First-principles data

| Formula | Space group | Method | Total magnetic moment per atom [μB per atom] |
|---|---|---|---|
| orthorhombic InNbMoTe4 | Pbcm | HSE06 hybrid DFT | 0.0 |
| rhombohedral CaCo6Ga12 | R-3m | r2SCAN meta-GGA | 0.0 |
| orthorhombic Mn2Ni3Au3 | Pmmm | r2SCAN meta-GGA | 1.2 |
| orthorhombic ordered In0.8Al0.2N | Pna2_1 | r2SCAN meta-GGA | 0.0 |